DFT results

With r2SCAN meta-GGA, we obtain for cubic Al12Mn (space group No. 204) (at 600 K) a 3rd-order/2nd-order force ratio in percent for thermal displacements with classical statistics of 26, a 100 × τ_4ph⁻¹/τ_total⁻¹ for heat-carrying modes of 13 and a coherence contribution to lattice thermal conductivity in percent of 22.
Calculations on Y4GeTe4 (space group C2/m) (at 300 K) with r²SCAN+rVV10 yield a 3rd-order/2nd-order force ratio in percent for thermal displacements with classical statistics of 18, a 100 × τ_4ph⁻¹/τ_total⁻¹ for heat-carrying modes of 5 and a coherence contribution to lattice thermal conductivity in percent of 2.
Calculations on ScWN3 (space group P21/m) (at 300 K) with r2SCAN meta-GGA yield a 3rd-order/2nd-order force ratio in percent for thermal displacements with classical statistics of 13, a 100 × τ_4ph⁻¹/τ_total⁻¹ for heat-carrying modes of 3 and a coherence contribution to lattice thermal conductivity in percent of 1.
With r2SCAN meta-GGA, we obtain for tetragonal NbSmNaKO5 (space group No. 129) (at 300 K) a 3rd-order/2nd-order force ratio in percent for thermal displacements with classical statistics of 16, a 100 × τ_4ph⁻¹/τ_total⁻¹ for heat-carrying modes of 12 and a coherence contribution to lattice thermal conductivity in percent of 14.
With r2SCAN meta-GGA, we obtain for α-PbO2-type germanium(IV) oxide (at 300 K) a 3rd-order/2nd-order force ratio in percent for thermal displacements with classical statistics of 11, a 100 × τ_4ph⁻¹/τ_total⁻¹ for heat-carrying modes of 2 and a coherence contribution to lattice thermal conductivity in percent of 1.
With r²SCAN+U, we obtain for tetragonal MoGaO4 (space group No. 109) (at 600 K) a 3rd-order/2nd-order force ratio in percent for thermal displacements with classical statistics of 19, a 100 × τ_4ph⁻¹/τ_total⁻¹ for heat-carrying modes of 8 and a coherence contribution to lattice thermal conductivity in percent of 14.
With r2SCAN meta-GGA, we obtain for orthorhombic zinc indate (ZnIn2O4) (space group No. 62) (at 300 K) a 3rd-order/2nd-order force ratio in percent for thermal displacements with classical statistics of 17, a 100 × τ_4ph⁻¹/τ_total⁻¹ for heat-carrying modes of 6 and a coherence contribution to lattice thermal conductivity in percent of 7.
Calculations on rhombohedral V3GaNiSe8 (space group No. 160) (at 300 K) with r2SCAN meta-GGA yield a 3rd-order/2nd-order force ratio in percent for thermal displacements with classical statistics of 18, a 100 × τ_4ph⁻¹/τ_total⁻¹ for heat-carrying modes of 6 and a coherence contribution to lattice thermal conductivity in percent of 5.
Calculations on beta-iron monoboride (at 300 K) with r2SCAN meta-GGA yield a 3rd-order/2nd-order force ratio in percent for thermal displacements with classical statistics of 15, a 100 × τ_4ph⁻¹/τ_total⁻¹ for heat-carrying modes of 8 and a coherence contribution to lattice thermal conductivity in percent of 0.00.
With r2SCAN meta-GGA, we obtain for orthorhombic RhScZnO4 (space group No. 74) (at 600 K) a 3rd-order/2nd-order force ratio in percent for thermal displacements with classical statistics of 24, a 100 × τ_4ph⁻¹/τ_total⁻¹ for heat-carrying modes of 12 and a coherence contribution to lattice thermal conductivity in percent of 5.
Calculations on trigonal BeZnS2 (space group No. 156) (at 600 K) with r2SCAN meta-GGA yield a 3rd-order/2nd-order force ratio in percent for thermal displacements with classical statistics of 24, a 100 × τ_4ph⁻¹/τ_total⁻¹ for heat-carrying modes of 15 and a coherence contribution to lattice thermal conductivity in percent of 1.
With r2SCAN meta-GGA, we obtain for α-sodium vanadium trioxide (space group No. 15) (at 300 K) a 3rd-order/2nd-order force ratio in percent for thermal displacements with classical statistics of 16.
Calculations on orthorhombic Pd4Ca3Ge4 (space group No. 71) (at 300 K) with r2SCAN meta-GGA yield a 3rd-order/2nd-order force ratio in percent for thermal displacements with classical statistics of 25, a 100 × τ_4ph⁻¹/τ_total⁻¹ for heat-carrying modes of 10 and a coherence contribution to lattice thermal conductivity in percent of 8.
Calculations on ZnCrO4 (space group Cmcm) (at 300 K) with r2SCAN meta-GGA yield a 3rd-order/2nd-order force ratio in percent for thermal displacements with classical statistics of 14, a 100 × τ_4ph⁻¹/τ_total⁻¹ for heat-carrying modes of 8 and a coherence contribution to lattice thermal conductivity in percent of 8.
Calculations on ZnSO4·H2O (space group C2/c) (at 300 K) with r2SCAN meta-GGA yield a 3rd-order/2nd-order force ratio in percent for thermal displacements with classical statistics of 15.
Calculations on trigonal PtCaTeO6 (space group No. 149) (at 300 K) with r2SCAN meta-GGA yield a 3rd-order/2nd-order force ratio in percent for thermal displacements with classical statistics of 13, a 100 × τ_4ph⁻¹/τ_total⁻¹ for heat-carrying modes of 4 and a coherence contribution to lattice thermal conductivity in percent of 1.